Computed values

* monoclinic rubidium lead chloride Rb$_2$Pb$_3$Cl$_8$ (space group C2/m): r2SCAN+rVV10 shifted to the HSE06 gap threshold energy for direct absorption of 1 per micrometer 4.72 eV, computed absorption onset relative to the band gap 0.36 eV, threshold energy for direct absorption of 10 per micrometer 5.28 eV, direct absorption coefficient at 589 nm 0.00 per μm, ideal solar cell efficiency η (thickness L = 0.5 μm, direct absorption) 0.0 %
* Ba3Ag4In4 (space group C2/m): r2SCAN meta-GGA In 5p electron count per atom (filled states) 2.7, In 5p-band center vs. E$_F$ (occupied states) -1.74 eV
* tetragonal BaO2 (space group I4/mmm): HSE06 hybrid DFT computed minimum direct band gap 3.82 eV, computed band gap including spin-orbit coupling 3.81 eV
* triclinic C$_{10}$H$_{10}$CdI$_2$N$_{10}$ (space group P$\bar{1}$): r2SCAN+rVV10 average QTAIM atomic volume of Cd 21.1 Å^3, average QTAIM atomic volume of C 8.5 Å^3, average QTAIM atomic volume of N 14.4 Å^3, average QTAIM atomic volume of H 5.3 Å^3, average QTAIM atomic volume of I 55.4 Å^3
* Pt3S2O2Te2 (space group Cm): DFT (PBEsol) bulk modulus 77 GPa
* orthorhombic In$_2$AlBAs$_4$ (space group Amm2), P = 1 GPa: PET-OMAD-S (machine-learned potential) lowest ω$_{opt}$(Γ) (< 0 if imaginary) 39.96 cm⁻¹
* a-As$_{0.43}$Sb$_{0.18}$Se$_{0.39}$: r2SCAN+rVV10 (remark: a learned potential made the glass) mass density (ρ) 4.94 g/cm³
* cubic barium strontium rhodium oxide Ba$_2$SrRhO$_6$ (space group Fm$\bar{3}$m): r2SCAN shifted to the HSE06 gap direct absorption coefficient at 589 nm 37 per μm, ideal solar cell efficiency η (thickness L = 0.5 μm, direct absorption) 20.0 %
* tetragonal Si$_3$C(001) (space group P$\bar{4}$m2), top layer Si, then Si and C: r2SCAN meta-GGA work function Φ 5.81 eV
* tetragonal CaAu$_4$Zn$_2$ intermetallic (space group I4/mmm): r2SCAN meta-GGA shortest Zn–Zn bond length 2.65 angstrom, shortest Au–Au bond length 2.78 angstrom, shortest Ca–Au distance 2.94 angstrom
* tetragonal Y$_4$ScAu$_5$ intermetallic (space group P4/mmm): DFT (PBEsol) density of states within about 0.2 eV of the Fermi energy 0.661 states/eV per atom
* Lu2Pt2Al (space group Immm), on the lattice of Lu2Ni2Al: r2SCAN meta-GGA density of states within about 0.2 eV of the Fermi energy 0.529 states/eV per atom
* Cs2RbAgF6 (space group Fm-3m): SevenNet-0 (machine-learned potential) (remark: doubtful: the cell is unstable against strain in DFT) Hill shear modulus 7.25 GPa, Young's modulus (Voigt–Reuss–Hill average) 19.94 GPa, C$_{11}$ 47.74 GPa, C$_{12}$ 15.94 GPa, C$_{44}$ 4.02 GPa, Voigt-Reuss-Hill Poisson ratio ν$_{VRH}$ 0.375
* monoclinic bismuth molybdenum oxide Bi$_3$MoO$_7$ (space group C2): HSE06 hybrid DFT total magnetic moment per atom 0.00 Bohr magnetons per atom
* C14 TaMn$_2$: r2SCAN meta-GGA vibrational Helmholtz free energy at 50 K 35 meV atom⁻¹, vibrational Helmholtz free energy at 100 K 32 meV atom⁻¹, vibrational Helmholtz free energy at 200 K 17 meV atom⁻¹, vibrational Helmholtz free energy at 298 K -10 meV atom⁻¹, vibrational Helmholtz free energy at 600 K -132 meV atom⁻¹, vibrational Helmholtz free energy at 1000 K -354 meV atom⁻¹
* Sr2Ga7Ge (space group P-4m2): r2SCAN meta-GGA total magnetic moment per atom 0.00 Bohr magnetons per atom
* orthorhombic calcium nickel germanide Ca$_2$Ni$_4$Ge$_3$ (space group Cmce): r2SCAN meta-GGA hyperbolic bandwidth 0.00 eV, ⟨ε$_2$^inter⟩ (800–2500 nm) 39
* tetragonal copper aluminum telluride CuAl$_5$Te$_8$ (space group P$\bar{4}$2m): r2SCAN+rVV10 shortest Cu–Te distance 2.58 angstrom, shortest Al–Te distance 2.60 angstrom
* monoclinic Ga$_2$Ge$_2$O$_7$ (space group C2/c): r2SCAN meta-GGA calculated density 4.955 g/cm³, mean nearest-neighbor separation 1.759 angstrom, a 7.221 angstrom, b-axis lattice constant 8.015 angstrom, lattice parameter c 9.869 angstrom, ∠(a, c) of the conventional cell 111.4 °
* film of C15 MgCu$_2$(111) on cubic CaSe(100): r2SCAN+rVV10 (remark: this method failed a lab check: work of separation) ideal work of separation 1.06 J/m^2
* orthorhombic lanthanum zinc germanide La$_2$Zn$_5$Ge (space group Cmcm): r2SCAN meta-GGA ω$_p$ 2.75 eV, square root of the mean-square Fermi velocity 3.43 ×10⁵ m/s, product of resistivity and mean free path 26.5 ×10⁻¹⁶ Ω m², min. plasma freq. 2.09 eV, largest intraband plasma frequency 3.32 eV, product of resistivity and electron mean free path along the most favourable axis 18.9 ×10⁻¹⁶ Ω m²
* monoclinic AgAu$_2$Zn$_6$ intermetallic (space group C2/m): r2SCAN meta-GGA electric field gradient (EFG) V$_{zz}$ at silver nuclei -3.32 ×10²¹ V/m²
* Zr2TiSnO8 (space group P2): r2SCAN meta-GGA electron polaron coupling constant α 3.63, electron polaron binding energy E$_p$ 310 meV, electron polaron effective mass 7.0 m_e, effective longitudinal optical phonon frequency 81 meV
* monoclinic strontium nickel phosphide Sr$_2$NiP$_2$ (space group C2/m): r2SCAN meta-GGA electric field gradient (EFG) V$_{zz}$ at nickel nuclei -3.98 ×10²¹ V/m², η of the EFG at Ni 0.08, unsigned quadrupole coupling constant (QCC) of Ni 15.6 MHz, highest pure quadrupole resonance frequency of nickel 7.79 MHz
* Ba4Ga4SnSe12 (space group P-421c), at 600 K: r2SCAN+rVV10 third-order force as a percentage of the second-order force for classical thermal displacements 27, 100 × τ$_{4ph}$⁻¹/τ$_{total}$⁻¹ for heat-carrying modes 17, Wigner coherence term as a percentage of total κ$_L$ 40
* film of cubic TiN(100) on orthorhombic BaZnOS(010): r2SCAN+rVV10 (remark: this method failed a lab check: work of separation) ideal work of separation 0.55 J/m^2
* rhombohedral tungsten tin sulfide WSn$_2$S$_6$ (space group R$\bar{3}$): r2SCAN+rVV10 calculated density 5.120 g/cm³, mean nearest-neighbor separation 2.451 angstrom, a 6.358 angstrom, lattice parameter c 17.05 angstrom, average W-site bond length (6 nearest neighbors) 2.407 angstrom
* hexagonal Hf$_6$PtAl$_2$ intermetallic (space group P$\bar{6}$2m), (11$\bar{2}$0) biaxial strain, ε = -2%: SevenNet-0 (machine-learned potential) lowest ω$_{opt}$(Γ) (< 0 if imaginary) 49.08 cm⁻¹
* alpha-Ga$_2$O$_3$ (space group R$\bar{3}$c), temp. 300 K: r2SCAN meta-GGA κ$_{ph}$ 15 W m-1 K-1, κ$_{lat}$ without phonon-isotope scattering 15 W m-1 K-1, lattice thermal conductivity including grain-boundary scattering (100 nm grains) 8.9 W m-1 K-1, lattice thermal diffusivity α$_L$ 4.8 mm²/s, volumetric heat capacity at constant volume 3.18 MJ/(m³ K), heat-capacity-weighted anharmonic phonon linewidth as a percentage of frequency 2.0; vs experiment: Ga2O3 (β, C2/m): thermal conductivity = 0.2 W/(cm K)
* Fe$_{0.71}$Cr$_{0.1}$Co$_{0.05}$B$_{0.14}$ metallic glass: r2SCAN meta-GGA (remark: a learned potential made the glass) harmonic specific heat at 100 K 0.240 J/(g K), harmonic specific heat at 150 K 0.336 J/(g K), harmonic specific heat at 200 K 0.391 J/(g K), harmonic specific heat at 250 K 0.423 J/(g K), harmonic specific heat at room temperature 0.444 J/(g K), harmonic specific heat at 400 K 0.467 J/(g K)
* orthorhombic Co$_3$Ni$_3$GeSi$_5$ (space group Pmm2): DFT-LDA density of states within about 0.4 eV of the Fermi energy 0.454 states/eV per atom, degree of spin polarisation around E$_F$ -16.17 %, highest spin moment of any atom 0.424 Bohr magnetons
* ZrGe2O6 (space group P-31m): phonons at Γ and the response to a field (r2SCAN+rVV10) total (electronic + ionic) dielectric constant passed to AMSET 19.8, effective POP energy 83 meV